First-principles data

According to r2SCAN, Ca3Mg4 (space group P63/m) has a volume of the unit cell of 427.7 Å³ and a number of formula units Z of 2. At the PET-OMat-S (machine-learned potential) level, LaIrAs2 (space group No. 166) shows a volume of the unit cell (hexagonal axes, 12 atoms) of 249.9 Å³. According to r2SCAN, V3Mo2 (space group No. 69) has a volume of the unit cell of 281.6 Å³, a number of atoms in the cell of 20 and a volume per atom of 14.08 Å³. According to r2SCAN, MgCd7O8 (space group No. 156) has a volume of the unit cell of 252.3 Å³ and a number of atoms in the cell of 16. According to PET-OMat-S (machine-learned potential), Li2Se (space group Fm-3m) has a volume of the unit cell (12 atoms) of 215.9 Å³. At the r2SCAN level, Mn31MoN32 (space group No. 139) shows a volume of the unit cell (Z = 2) of 1181 Å³. At the MACE-MPA-0 (machine-learned potential) level, Fe (space group No. 225) shows a volume of the unit cell (4 atoms) of 41.18 Å³. According to AM05, TiSnO4 (space group No. 65) has a volume of the unit cell of 136.0 Å³ and a number of formula units Z of 2. At the r²SCAN+rVV10 level, Re3Te4Cl (space group P-1) shows a volume of the unit cell (16 atoms) of 406.6 Å³. According to r2SCAN, CaPtZnGa2 (space group No. 44) has a volume of the unit cell of 190.4 Å³ and a number of formula units Z of 2. According to r²SCAN+rVV10, BaCd4Al12Se9S12 (space group No. 42) has a volume of the unit cell (152 atoms) of 3654 Å³. According to r²SCAN+rVV10, Ga2TeSeS (space group No. 9) has a volume of the unit cell (Z = 4) of 521.6 Å³.